Calculated properties

compound & space group & theory & magnetic moment per formula unit [μB] \\
\hline
RbIr$_{4}$In$_{6}$ & P$\bar{6}$m2 & r2SCAN+rVV10 & 0.00 \\